DFT (r2SCAN) run on orthorhombic TaScHo2O7 (011) (Imma), different surface termination (remark: may be polar) finished: specific surface energy = 1.29 J m-2
DFT (r2SCAN) run on rock-salt calcium selenide (110) (Fm-3m), film thickness 10.4 Å finished: specific surface energy = 0.91 J m-2